Calculated properties

Compound & Space group & Case & Functional & Density [g/cm³] \\
\hline
Ti$_2$GeF$_{12}$ & R$\bar{3}$, no. 148 & spin polarisation off & r2SCAN+U+rVV10 & 3.64 \\